Calculated properties

formula, symmetry, method, remark, result
RbAcCuO3, "C2/m, #12", r2SCAN+U, -, total spin moment 0.00 μB per formula unit
dirhodium phosphide (Rh2P), "Fm-3m, #225", DFT-PBEsol, -, net magnetic moment 0.00 μB per formula unit
antiperovskite Mn3SnN, Pm-3m, DFT-r2SCAN, -, net magnetisation per formula unit 0.00 μB
ErPdGa2, Cmcm, DFT-r2SCAN, 4f moments left out, total magnetic moment 0.00 μB/formula unit